Crystal	Space group	Theory	Remark	M_tot per f.u. [μ_B]
As4O9	R-3m	r2SCANh	-	0.00
Cs5CdNi4F15	P6_3/mmc	r2SCAN+U	-	0.00
Pt2MnGa	P4/mmm	r2SCAN	-	0.00
Sr2ScRuO6	C2/m	r2SCAN	-	0.00
Ca8Ga2Al	C2/m	r2SCAN	-	0.82
CdI2-type MgI2	-	r2SCAN+rVV10	-	0.00
NiCoFe4O8	C2/m	r2SCAN+U	-	5.00
KAu3S2	P-3m1	r2SCAN+rVV10	-	0.00
AcAu2Cd4	I4/mmm	r2SCAN	-	0.00
cinnabar-type HgSe	P3_221	r2SCAN+rVV10	-	0.00
tetragonal YSi2	-	PBEsol	-	0.00
CsNO3	P63mc	r2SCAN+rVV10	-	0.00
Zn2GeS4	I-4	HSE06	-	0.00
VSnSe2S2	P3m1	optB88-vdW	another spin order may be lower	1.04
Sr2Co3Ag4	Fmmm	HSE12	not the ground state	4.92
RbPSe2F2	C2/c	r2SCAN+rVV10	-	0.00
CsZnInTe3	C2/c	r2SCAN	-	0.00
MgHfZn2	Pmm2	r2SCAN	-	0.00
perovskite FeTiO3	-	PBEsol	not the ground state	4.0
Co2Se2ICl	Pmm2	r2SCAN+rVV10	the magnetic order is undecided	0.08
CoPd	R-3m	PBE	-	2.22
Rb3LuGe3O9	P1	r2SCAN	-	0.00
MoPt2-type VPt2	-	r2SCAN-L	-	0.00
RuBiFe2O6	R3	PW91	doubtful; another spin order may be lower	0.99
orthorhombic YFeO3	Pnma	r2SCAN	in its own antiferromagnetic order	0.00
Li5PrZnSb3	R3m	r2SCAN+rVV10	4f moments left out	0.00
CaTeO3	P2_1	r2SCAN+rVV10	-	0.00
Sr2C3	C2/m	r2SCAN	-	0.00
RbMnCl4	P4/mmm	r2SCAN+U	-	4.00
LaBiO2Te	C2/m	r2SCAN+rVV10	-	0.00
Sr3Sc2Si3O12	Ia-3d	r2SCAN	-	0.00
CeYbSi2O7	C2	r2SCAN+U	-	0.00